Computed values

| formula | theory | remark | static relative permittivity |
|---|---|---|---|
| a-S-Te-Ge (34 at.% Te and 16 at.% Ge, balance S) | r2SCAN+rVV10 | a learned potential made the glass | 16.7 |
| a-Ti-Ge-O (cation ratio Ti:Ge = 64:36) | DFT (r2SCAN) | a learned potential made the glass | 16.218 |
| amorphous aluminum calcium oxide (Ca/(Al+Ca) = 0.4) | DFT (r2SCAN) | a learned potential made the glass | 9.649 |
| amorphous aluminum silicon oxide (Al0.82Si0.18O1.59) | DFT (r2SCAN) | a learned potential made the glass | 7.596 |
| amorphous tin gallium zinc oxide (Sn0.78Ga0.13Zn0.09O1.845) | DFT (r2SCAN) | a learned potential made the glass | 14.155 |
| amorphous hafnium aluminum silicon oxide (Al/(Hf+Al+Si) = 0.33, Si/(Hf+Al+Si) = 0.32) | DFT (r2SCAN) | a learned potential made the glass | 9.725 |
| amorphous aluminum yttrium hafnium titanium oxide (Y/(Al+Y+Hf+Ti) = 0.23, Hf/(Al+Y+Hf+Ti) = 0.19, Ti/(Al+Y+Hf+Ti) = 0.14) | DFT (r2SCAN) | a learned potential made the glass | 14.641 |
| amorphous zirconium aluminum oxide (Al/(Zr+Al) = 0.39) | DFT (r2SCAN) | a learned potential made the glass | 18.8 |
| a-Se-Sn (7 at.% Sn, balance Se) | DFT (r2SCAN) | a learned potential made the glass | 9.185 |
| a-ITZO (In:Zn:Sn = 61:30:9) | DFT (r2SCAN) | a learned potential made the glass | 15.527 |
| a-IGTO (In:Sn:Ga = 45:29:26) | DFT (r2SCAN) | a learned potential made the glass | 16.098 |
| amorphous tin zinc silicon oxide (Zn/(Sn+Zn+Si) = 0.23, Si/(Sn+Zn+Si) = 0.21) | DFT (r2SCAN) | a learned potential made the glass | 12.431 |
| a-AlSiON (24 at.% Al, 16 at.% Si, 43.8 at.% O and 16.2 at.% N) | DFT (r2SCAN) | a learned potential made the glass | 8.035 |
| amorphous silicon boron aluminum zirconium oxide (B/(Si+B+Al+Zr) = 0.28, Al/(Si+B+Al+Zr) = 0.2, Zr/(Si+B+Al+Zr) = 0.13) | DFT (r2SCAN) | a learned potential made the glass | 5.597 |
| amorphous silicon aluminum magnesium oxide (Al/(Si+Al+Mg) = 0.2, Mg/(Si+Al+Mg) = 0.09) | DFT (r2SCAN) | a learned potential made the glass | 4.670 |
| a-Te-Ge-As (33 at.% Ge and 25 at.% As, balance Te) | DFT (r2SCAN) | a learned potential made the glass | 24.012 |
| a-SiAlBaON (34.3 at.% Si, 4.1 at.% Al, 2.9 at.% Ba, 20.5 at.% O and 38.1 at.% N) | DFT (r2SCAN) | a learned potential made the glass | 8.25 |
| a-Ti-Te-O (cation ratio Ti:Te = 57:43) | DFT (r2SCAN) | a learned potential made the glass | 24.921 |
| amorphous hafnium niobium lanthanum silicon oxide (Nb/(Hf+Nb+La+Si) = 0.35, La/(Hf+Nb+La+Si) = 0.18, Si/(Hf+Nb+La+Si) = 0.05) | DFT (r2SCAN) | a learned potential made the glass | 19.9 |
| amorphous tantalum yttrium oxide (Y/(Ta+Y) = 0.48) | DFT (r2SCAN) | a learned potential made the glass | 19.646 |